Simulation summary

compound	space group	system	theory	Seebeck coefficient (1e+18 cm⁻³ doping, 300 K) [μV K⁻¹]	Seebeck coefficient (1e+19 cm⁻³ doping, 300 K) [μV K⁻¹]	Seebeck coefficient (1e+20 cm⁻³ doping, 300 K) [μV K⁻¹]	Seebeck coefficient (1e+21 cm⁻³ doping, 300 K) [μV K⁻¹]
ZnInAsSe	R3m	valence-band holes	HSE06 + SOC	355	179	81	31